We ran r²SCAN on Ca3 Ge1 Pt3 in C2/m, no. 12 and found that its resistivity times mean free path along worst axis is 44.8 ×10⁻¹⁶ Ω m². When Rh1 Y2 Zn16 in R3m, no. 160 is calculated with r²SCAN, the states at the Fermi level is 0.41 per eV per atom. When Cl5 Mn2 Tl1 in Cmcm, no. 63 is calculated with r2SCAN+U+rVV10, the volume is 24.2 Å³/atom. We ran r²SCAN on Np2 Sb1 in P6<sub>3</sub>/mmc, no. 194 and found that its permittivity at 633 nm (ε1) is 9.1 and its permittivity at 633 nm (ε2) is 24. When Ca1 La2 O6 Ti1 in C2/m, no. 12 is calculated with GGA-PBEsol, the lowest optical phonon at the zone centre (negative if imaginary) is 37.00 cm⁻¹, the mean electronic relative permittivity is 5.225 and the long-wavelength refractive index (mean over directions) is 2.286. We ran r²SCAN on double perovskite Sr<sub>2</sub>TmRuO<sub>6</sub> and found that its rms displacement along one axis at 298 K (Sr) is 0.087 Å, its rms displacement along one axis at 298 K (Tm) is 0.059 Å, its rms displacement along one axis at 298 K (Ru) is 0.052 Å and its rms displacement along one axis at 298 K (O) is 0.089 Å. When the 121Sb Mössbauer spectrum of O5 P1 Sb1 in P2<sub>1</sub>2<sub>1</sub>2<sub>1</sub>, no. 19 is calculated with r²SCAN, the isomer shift against InSb (Sb) is 9.32 mm/s, the quadrupole coupling (Sb) is -4.64 mm/s, the field gradient Vzz (Sb) is 10.6 ×10²¹ V/m² and the field gradient's asymmetry (Sb) is 0.52. We ran r2SCAN + SOC on n-type carriers in Ir1 S1 Sb1 in Pca2<sub>1</sub>, no. 29 and found that its Seebeck coefficient at 300 K (doping 1e+18 per cm³) is -442 μV/K, its Seebeck coefficient at 300 K (doping 1e+19 per cm³) is -249 μV/K, its Seebeck coefficient at 300 K (doping 1e+20 per cm³) is -90 μV/K and its Seebeck coefficient at 300 K (doping 1e+21 per cm³) is -40 μV/K.